First-principles data

1. Y5PtTe4 in I4/mmm: r2SCAN+rVV10 mean Bader charge (Y) 1.67 e, mean Bader charge (Pt) -2.34 e, mean Bader charge (Te) -1.50 e
2. monoclinic CuMgScSe3 in P21/m, monoclinic: r²SCAN energy above hull 79 meV/atom, cohesive energy 4.15 eV/atom, density 5.01 g/cm³
3. Hf4ZnC2Bi in P-6m2: r²SCAN states at the Fermi level per eV per atom of its element (Hf 5d) 0.59, states at the Fermi level per eV per atom of its element (Zn 3d) 0.018, states at the Fermi level per eV per atom of its element (C 2p) 0.10, states at the Fermi level per eV per atom of its element (Bi 6s) 0.048, states at the Fermi level per eV per atom of its element (Bi 6p) 0.46
4. trigonal Cd2NiY3 in P-3m1, trigonal: r²SCAN energy of formation -0.3 eV/atom
5. trigonal Cl6HfV in P-31c, trigonal: r2SCAN+U+rVV10 distance to the next valence band of its spin 0.00 eV
6. Bi2TeO6(110)/RbErO2(10-11) heterojunction: r2SCAN+rVV10 with HSE06 band edges (remark: 4f levels left out) valence offset (film less substrate) -0.292 eV, conduction offset (film less substrate) -2.42 eV
7. monoclinic CrPO4·H2O in C2/c, monoclinic: r2SCAN+U mean electron mass 4.40 m_e
8. orthorhombic Al2GaInN4 in Pmm2, orthorhombic: r2SCAN+SOC energy of formation -0.9 eV/atom
9. interface between Ir(111) and Sc2O3(110): r2SCAN+rVV10 with HSE06 band edges electron barrier 2.74 eV
10. BaCdPt2Ga in I-4m2: SevenNet-l3i5 (machine-learned potential) lowest optical phonon at the zone centre (negative if imaginary) 42.81 cm⁻¹
11. trigonal Ge2LaLiMg2 in P-3m1, trigonal: r²SCAN sunlight absorbed by an opaque piece 52 %, daylight through a 10 nm film 24 %, width of hyperbolic range 0.00 eV, mean interband ε2 from 800 to 2500 nm 15
12. cubic MgPdScSn in F-43m, cubic: r²SCAN interband ε2 (0.5 eV) 20, interband ε2 (0.75 eV) 30, interband ε2 (1 eV) 44, interband ε2 (1.25 eV) 24, interband ε2 (1.5 eV) 15, interband ε2 (2 eV) 8.9
13. orthorhombic AsMg2N3 in Cmc21, orthorhombic: r²SCAN (remark: signs depend on the cell's orientation) piezoelectric stress coefficient (e15) -0.30 C/m², piezoelectric stress coefficient (e24) -0.15 C/m², piezoelectric stress coefficient (e31) -0.65 C/m², piezoelectric stress coefficient (e32) -0.65 C/m², piezoelectric stress coefficient (e33) 1.82 C/m²
14. NbWGeC3 in P3m1: HSE lowest optical phonon at the zone centre (negative if imaginary) 89.67 cm⁻¹
15. cubic barium iron tantalate in Fm-3m, cubic, 300 K: r2SCAN+U frequency below which heat is carried (50%) 82 cm-1, frequency below which heat is carried (90%) 311 cm-1
16. Pd4Pt4Zn in I4/mmm: r²SCAN energy of formation -0.2 eV/atom
17. orthorhombic Mg5Ni2Sr in Immm, orthorhombic: r²SCAN states at the Fermi level per eV per atom of its element (Sr 4d) 0.96, states at the Fermi level per eV per atom of its element (Ni 3d) 0.56
18. tetragonal FPSrZn in P4/nmm, tetragonal, 300 K: r²SCAN median free path (heat carriers) 31 nm, median speed (heat carriers) 2.5 km/s, median lifetime (heat carriers) 10 ps
19. rock-salt BaTe in Fm-3m: HSEsol energy of formation -2.0 eV/atom; vs measured: formation enthalpy = -64.4 kcal/mol (298 K)
20. orthorhombic AgIn2Sr in Cmcm, orthorhombic: r²SCAN plasma frequency 4.00 eV, rms Fermi velocity 7.09 ×10⁵ m/s, resistivity times mean free path 23.1 ×10⁻¹⁶ Ω m², lowest plasma frequency 3.54 eV, highest plasma frequency 4.31 eV, resistivity times mean free path along best axis 19.2 ×10⁻¹⁶ Ω m²
21. orthorhombic AuCdY4Zn2 in Pmm2, orthorhombic, under biaxial strain of +2.25% in the (100) plane: r²SCAN lattice constant a 3.542 Å, lattice constant b 5.218 Å, lattice constant c 10.41 Å, density 6.869 g/cm³, mean distance to the nearest neighbour 3.101 Å, shortest distance from Au to its first shell of neighbours 3.107 Å
22. monoclinic barium zinc pyrovanadate in P21/c, monoclinic, free carriers (electrons): r2SCAN + SOC (remark: The electrons are so heavy that they may hop rather than move in bands, which the calculation assumes) Seebeck coefficient at 900 K (doping 1e+18 per cm³) -818 μV/K, Seebeck coefficient at 900 K (doping 1e+19 per cm³) -619 μV/K, Seebeck coefficient at 900 K (doping 1e+20 per cm³) -420 μV/K, Seebeck coefficient at 900 K (doping 1e+21 per cm³) -220 μV/K
23. monoclinic glycine sodium nitrate in Cc, monoclinic: r²SCAN distance to the next valence band 0.11 eV
24. triclinic CrMn2O24P6V3 in P1, triclinic: r2SCAN+U energy above hull 1 meV/atom, density 3.37 g/cm³